Compound	Symmetry	Method	Result
Ta3Ge2	#127	r²SCAN	cell volume 164.6 Å³; number of atoms in the cell 10
Sr11Eu3Sn3P12	R3	PBE+U	cell volume (hexagonal axes) 2438 Å³; number of formula units Z 3